Formula; Symmetry; Case; Method; Remark; Result
Y₃NiPt₂Sn₃; P-62m; -; r2SCAN; -; "second-order elastic constant C11 194 GPa; second-order elastic constant C12 69.3 GPa; second-order elastic constant C13 81.9 GPa; second-order elastic constant C33 159 GPa; second-order elastic constant C44 66.5 GPa"
BaZrZn₄; P6/mmm; -; r2SCAN; -; bulk modulus K 60 GPa
zeta-Fe2N-type W₂C; -; dilute Zr incorporated on the W sublattice; r2SCAN; -; "ΔH_sol at saturation 0.34 eV; solute misfit volume 4.7 Å³ per solute atom"
NiPtSe₂Br₂ (01-14); P-3m1; -; r2SCAN+rVV10; -; surface energy γ 0.56 J/m²
SrAl2(PO4)2F2; P212121; -; r2SCAN; -; "second-order elastic constant C11 207 GPa; second-order elastic constant C12 73.9 GPa; second-order elastic constant C13 63.1 GPa; second-order elastic constant C22 215 GPa; second-order elastic constant C23 68.4 GPa; second-order elastic constant C33 209 GPa"
FeAl (100); P4/mmm; -; r2SCAN; -; surface energy γ 2.28 J/m²
Sr₂TiO₃F₂; P4/nmm; vacant Ti site, in the growth that favours it most; r2SCAN with HSE06 band edges; -; formation energy with the Fermi level at midgap 3.68 eV
RbKCo₄Te₄; C2/m; spins ferromagnetic; LDA; -; magnetic moment 0.28 μ_B/atom
Hf₂Ru₃Ga₂; C2/m; -; r2SCAN; -; worst-axis ρ0λ 21.9 ×10⁻¹⁶ Ω m²
LaY₃O₆; C2; -; r2SCAN; -; effective mass of electrons 0.65 m₀
MgTiZn₂ (110); Fm-3m; 8.9 Å film; HSE12; -; calculated band-gap energy 0.00 eV
NaPrO2; I41/amd; C on O's site, in the growth that favours it most; r2SCAN with HSE06 band edges; further charges may be stable; "energy of formation for net charge +4 with the electron chemical potential at the VBM -5.56 eV; energy of formation for net charge +3 with the electron chemical potential at the VBM -2.79 eV; energy of formation for net charge +2 with the electron chemical potential at the VBM -0.07 eV; energy of formation for net charge +1 with the electron chemical potential at the VBM 2.06 eV; energy of formation for net charge -1 with the electron chemical potential at the VBM 6.76 eV; energy of formation for net charge -2 with the electron chemical potential at the VBM 10.65 eV"
Sr₂NpTe₄; Pbam; -; r2SCAN+rVV10; -; "average partial charge on strontium by Bader partitioning 1.49 e; average partial charge on neptunium by Bader partitioning 1.74 e; average partial charge on tellurium by Bader partitioning -1.18 e"
NaCuGaF₆; C2/c; -; r2SCAN+U; -; "average partial charge on sodium by Bader partitioning 0.92 e; average partial charge on copper by Bader partitioning 1.45 e; average partial charge on gallium by Bader partitioning 2.19 e; average partial charge on fluorine by Bader partitioning -0.76 e"
ordered Hf₀.₅Zr₀.₅O₂; Pc; defect pair of F incorporated on the O sublattice and Y incorporated on the Hf sublattice, an ordered alloy; HSE06; -; "metastable (0/-) charge transition level above the VBM 5.38 eV; metastable (0/-) charge transition level below the CBM 0.21 eV; metastable (-/2-) charge transition level above the VBM 5.32 eV; metastable (-/2-) charge transition level below the CBM 0.26 eV"
Mg₁₄SiBi; Amm2; -; r2SCAN; -; "interband part of Im ε(ω) at a photon energy of 3 eV 4.6; interband part of Im ε(ω) at a photon energy of 5 eV 1.2"